DFT results

| crystal | space group | theory | result |
|---|---|---|---|
| O7SrW2 | P2_1/c | r²SCAN | total spin moment 0.00 μB/formula unit |
| triplite-type Co2(PO4)F | C2/c | r²SCAN+U | magnetic moment 0.00 μB/formula unit |